HSE06 hybrid DFT run on BrF6Li (R-3m, rhombohedral) (remark: doubtful: two programs disagree under PBEsol) finished: unit cell volume (hexagonal axes, Z = 3) = 419.5 Å³
r2SCAN+rVV10 run on BiO4Sc (P2/c, monoclinic) finished: conventional cell volume (12 atoms) = 150.1 Å³
r2SCAN0 run on Ca8N2P2TeSe (Amm2) finished: conventional cell volume = 654.7 Å³, number of atoms in the cell = 28, volume per atom = 23.38 Å³
DFT (PBEsol) run on chalcopyrite zinc tin nitride (I-42d, tetragonal) finished: volume of the conventional unit cell = 213.6 Å³, number of formula units Z = 4, volume per atom = 13.35 Å³
optPBE-vdW run on M-type lutetium tantalate finished: volume of the conventional unit cell (24 atoms) = 293.7 Å³, volume per atom = 12.24 Å³
DFT (PBEsol) run on PtRh2Al4 (Cmmm) finished: cell volume (Z = 2) = 207.2 Å³
DFT (PBE) run on Al2CuHgO4 (P-6m2, hexagonal) finished: volume of the conventional unit cell (Z = 1) = 92.43 Å³, volume per atom = 11.55 Å³
DFT-LDA run on Sc3InN4 (Cmmm) finished: cell volume V = 179.3 Å³, number of formula units Z = 2
r2SCAN+rVV10 run on Cl2CsTbTe (P4/mbm, tetragonal) finished: volume of the unit cell = 340.0 Å³, number of atoms in the cell = 10
DFT (PBEsol) run on Ba3MgSr5 (Imm2, orthorhombic) finished: volume of the conventional unit cell = 892.0 Å³, number of atoms in the cell = 18
r2SCAN meta-GGA run on N2OTaY (Pmc21, orthorhombic) finished: volume of the conventional unit cell = 126.1 Å³, number of formula units Z = 2
r2SCAN meta-GGA run on C2HfZr3 (P63/mmc, hexagonal) finished: cell volume (12 atoms) = 200.9 Å³
MACE-MPA-0 (machine-learned potential) run on TaMoCo3Cu (R3m) finished: cell volume (hexagonal axes) = 227.6 Å³, number of atoms in the cell = 18
DFT (PBE) run on Ag4Se5Sn3 (R-3m, rhombohedral) finished: unit cell volume (hexagonal axes) = 910.1 Å³, number of formula units Z = 3
r2SCAN+rVV10 run on Rb6H4S (Cmcm) finished: unit-cell volume (Z = 4) = 1277 Å³
r2SCAN+U run on MgFeVO4 (Imma) finished: cell volume = 293.7 Å³, number of atoms in the cell = 28
DFT (PBEsol) run on Cd4Mg3Se3Te5Zn (Pm, monoclinic) finished: conventional cell volume (16 atoms) = 488.6 Å³
HSE06+D3(BJ) run on Se2W5 (I4/mmm, tetragonal) finished: cell volume = 229.4 Å³, number of atoms in the cell = 14
r2SCAN meta-GGA run on AgS4ScSn (Imma, orthorhombic) finished: unit cell volume = 623.3 Å³, number of atoms in the cell = 28, volume per atom = 22.26 Å³
PBE+SOC run on AsB2Sb (P-4m2, tetragonal) finished: unit cell volume (Z = 1) = 64.54 Å³
MACE-MPA-0 (machine-learned potential) run on Cs2BaSn2Te4 (C2/m) finished: unit cell volume (Z = 2) = 799.2 Å³
SCAN run on ZnBr2 (zinc bromide) (I41/acd, tetragonal) finished: conventional cell volume = 2915 Å³, number of atoms in the cell = 96, volume per atom = 30.36 Å³
r2SCAN meta-GGA run on NiO (nickel oxide) (P63/mmc, hexagonal) finished: unit cell volume = 36.40 Å³, number of formula units Z = 2
DFT (PBEsol) run on TaMo3Au2 (Amm2) finished: volume of the unit cell (Z = 2) = 193.5 Å³